Simulation summary

Calculations on Sb₄Se₃S₃ (P2₁/m) with r2SCAN+rVV10 yield a CV,m at 50 K of 100 J/(mol K), a CV,m at 100 K of 175 J/(mol K), a CV,m at 200 K of 224 J/(mol K), a CV,m at 298 K of 237 J/(mol K), a CV,m at 600 K of 246 J/(mol K) and a CV,m at 1000 K of 248 J/(mol K).

With DFT-r2SCAN, we obtain for CsXeF₇ (P2₁3) a CV,m at 50 K of 72.0 J/(mol K), a CV,m at 100 K of 113.4 J/(mol K), a CV,m at 200 K of 168.3 J/(mol K), a CV,m at 298 K of 193.5 J/(mol K), a CV,m at 600 K of 216.0 J/(mol K) and a CV,m at 1000 K of 221.4 J/(mol K).

With r2SCAN+rVV10, we obtain for Ga₂NiS₄ (P3̄m1) a CV,m at 50 K of 31.5 J/(mol K), a CV,m at 100 K of 81.9 J/(mol K), a CV,m at 200 K of 135.8 J/(mol K), a CV,m at 298 K of 154.7 J/(mol K), a CV,m at 600 K of 169.4 J/(mol K) and a CV,m at 1000 K of 172.9 J/(mol K).

Calculations on FeI₃O₉ (P6₃) with DFT-r2SCAN yield a CV,m at 50 K of 58 J/(mol K), a CV,m at 100 K of 125 J/(mol K), a CV,m at 200 K of 205 J/(mol K), a CV,m at 298 K of 250 J/(mol K), a CV,m at 600 K of 299 J/(mol K) and a CV,m at 1000 K of 315 J/(mol K).

With DFT-r2SCAN, we obtain for IrRhLaO₆ (P3̄1c) a CV,m at 50 K of 33.3 J/(mol K), a CV,m at 100 K of 72.0 J/(mol K), a CV,m at 200 K of 135.9 J/(mol K), a CV,m at 298 K of 172.8 J/(mol K), a CV,m at 600 K of 208.8 J/(mol K) and a CV,m at 1000 K of 218.7 J/(mol K).

Calculations on NdRh4B4 (P42/nmc) with DFT-r2SCAN yield a CV,m at 50 K of 40.5 J/(mol K), a CV,m at 100 K of 95.4 J/(mol K), a CV,m at 200 K of 158.4 J/(mol K), a CV,m at 298 K of 187.2 J/(mol K), a CV,m at 600 K of 213.3 J/(mol K) and a CV,m at 1000 K of 220.5 J/(mol K).

Calculations on Sr₂LiSiO₄F (P2₁/m) with DFT-r2SCAN yield a CV,m at 50 K of 35.1 J/(mol K), a CV,m at 100 K of 84.6 J/(mol K), a CV,m at 200 K of 141.3 J/(mol K), a CV,m at 298 K of 171.0 J/(mol K), a CV,m at 600 K of 205.2 J/(mol K) and a CV,m at 1000 K of 216.9 J/(mol K).

With r2SCAN+U, we obtain for PdMnAgO₄ (Imma) a CV,m at 50 K of 24.5 J/(mol K), a CV,m at 100 K of 56.0 J/(mol K), a CV,m at 200 K of 107.8 J/(mol K), a CV,m at 298 K of 135.8 J/(mol K), a CV,m at 600 K of 163.1 J/(mol K) and a CV,m at 1000 K of 170.1 J/(mol K).

Calculations on SnGeVO6 (P42nm) with r2SCAN+U yield a CV,m at 50 K of 12.6 J/(mol K), a CV,m at 100 K of 49.5 J/(mol K), a CV,m at 200 K of 118.8 J/(mol K), a CV,m at 298 K of 160.2 J/(mol K), a CV,m at 600 K of 204.3 J/(mol K) and a CV,m at 1000 K of 216.9 J/(mol K).

Calculations on Tl₂TiI₆O₁₈ (R3̄) with DFT-r2SCAN yield a CV,m at 50 K of 162 J/(mol K), a CV,m at 100 K of 294 J/(mol K), a CV,m at 200 K of 448 J/(mol K), a CV,m at 298 K of 529 J/(mol K), a CV,m at 600 K of 626 J/(mol K) and a CV,m at 1000 K of 656 J/(mol K).

Calculations on kesterite-type SnMgCu₂Se₄ with DFT-r2SCAN yield a CV,m at 50 K of 72.8 J/(mol K), a CV,m at 100 K of 135.2 J/(mol K), a CV,m at 200 K of 177.6 J/(mol K), a CV,m at 298 K of 188.8 J/(mol K), a CV,m at 600 K of 196.8 J/(mol K) and a CV,m at 1000 K of 198.4 J/(mol K).

Calculations on CuP4Se4I (Cmce) with r2SCAN+rVV10 yield a CV,m at 50 K of 85 J/(mol K), a CV,m at 100 K of 142 J/(mol K), a CV,m at 200 K of 202 J/(mol K), a CV,m at 298 K of 224 J/(mol K), a CV,m at 600 K of 243 J/(mol K) and a CV,m at 1000 K of 247 J/(mol K).

Calculations on Sc2Si3 (Fdd2) with DFT-r2SCAN yield a CV,m at 50 K of 12.5 J/(mol K), a CV,m at 100 K of 52.5 J/(mol K), a CV,m at 200 K of 96.0 J/(mol K), a CV,m at 298 K of 110.5 J/(mol K), a CV,m at 600 K of 121.0 J/(mol K) and a CV,m at 1000 K of 123.5 J/(mol K).

Calculations on AgCu2MnS4 (I-42m) with DFT-r2SCAN yield a CV,m at 50 K of 62.4 J/(mol K), a CV,m at 100 K of 115.2 J/(mol K), a CV,m at 200 K of 167.2 J/(mol K), a CV,m at 298 K of 183.2 J/(mol K), a CV,m at 600 K of 195.2 J/(mol K) and a CV,m at 1000 K of 197.6 J/(mol K).

With DFT-r2SCAN, we obtain for Zn₃MgO₄ (Pmn2₁) a CV,m at 50 K of 26.4 J/(mol K), a CV,m at 100 K of 64.8 J/(mol K), a CV,m at 200 K of 123.2 J/(mol K), a CV,m at 298 K of 156.0 J/(mol K), a CV,m at 600 K of 186.4 J/(mol K) and a CV,m at 1000 K of 194.4 J/(mol K).

With DFT-r2SCAN, we obtain for InCu₂BS₄ (I4̄) a CV,m at 50 K of 46.4 J/(mol K), a CV,m at 100 K of 92.8 J/(mol K), a CV,m at 200 K of 146.4 J/(mol K), a CV,m at 298 K of 170.4 J/(mol K), a CV,m at 600 K of 191.2 J/(mol K) and a CV,m at 1000 K of 196.0 J/(mol K).

Calculations on Cu2HgSnTe2Se2 (C2) with r2SCAN+rVV10 yield a CV,m at 50 K of 91.2 J/(mol K), a CV,m at 100 K of 152.0 J/(mol K), a CV,m at 200 K of 184.8 J/(mol K), a CV,m at 298 K of 192.8 J/(mol K), a CV,m at 600 K of 197.6 J/(mol K) and a CV,m at 1000 K of 199.2 J/(mol K).

With r2SCAN+rVV10, we obtain for Sr6Te3SeS2 (C2/m) a CV,m at 50 K of 131 J/(mol K), a CV,m at 100 K of 232 J/(mol K), a CV,m at 200 K of 280 J/(mol K), a CV,m at 298 K of 290 J/(mol K), a CV,m at 600 K of 296 J/(mol K) and a CV,m at 1000 K of 299 J/(mol K).

Calculations on CuHo₃GeS₇ (P6₃) with DFT-r2SCAN yield a CV,m at 50 K of 78 J/(mol K), a CV,m at 100 K of 163 J/(mol K), a CV,m at 200 K of 245 J/(mol K), a CV,m at 298 K of 271 J/(mol K), a CV,m at 600 K of 292 J/(mol K) and a CV,m at 1000 K of 296 J/(mol K).

With DFT-r2SCAN, we obtain for Al₂CuAsSe₂ (I4̄m2) a CV,m at 50 K of 40.2 J/(mol K), a CV,m at 100 K of 82.2 J/(mol K), a CV,m at 200 K of 121.8 J/(mol K), a CV,m at 298 K of 135.6 J/(mol K), a CV,m at 600 K of 145.8 J/(mol K) and a CV,m at 1000 K of 148.2 J/(mol K).

With r2SCAN+rVV10, we obtain for In2HfSe3 (P21/m) a CV,m at 50 K of 78.6 J/(mol K), a CV,m at 100 K of 120.6 J/(mol K), a CV,m at 200 K of 141.0 J/(mol K), a CV,m at 298 K of 145.8 J/(mol K), a CV,m at 600 K of 148.8 J/(mol K) and a CV,m at 1000 K of 149.4 J/(mol K).

With DFT-r2SCAN, we obtain for Cs₂B₁₂Cl₁₂ (R3̄) a CV,m at 50 K of 148 J/(mol K), a CV,m at 100 K of 247 J/(mol K), a CV,m at 200 K of 359 J/(mol K), a CV,m at 298 K of 445 J/(mol K), a CV,m at 600 K of 569 J/(mol K) and a CV,m at 1000 K of 616 J/(mol K).

Calculations on ZnCd₃Se₄ (P4̄3m) with r2SCAN+rVV10 yield a CV,m at 50 K of 83.2 J/(mol K), a CV,m at 100 K of 144.8 J/(mol K), a CV,m at 200 K of 182.4 J/(mol K), a CV,m at 298 K of 191.2 J/(mol K), a CV,m at 600 K of 197.6 J/(mol K) and a CV,m at 1000 K of 199.2 J/(mol K).

Calculations on GdBa₂Cl₇ (P2₁/c) with r2SCAN+rVV10 yield a CV,m at 50 K of 96 J/(mol K), a CV,m at 100 K of 178 J/(mol K), a CV,m at 200 K of 227 J/(mol K), a CV,m at 298 K of 239 J/(mol K), a CV,m at 600 K of 247 J/(mol K) and a CV,m at 1000 K of 248 J/(mol K).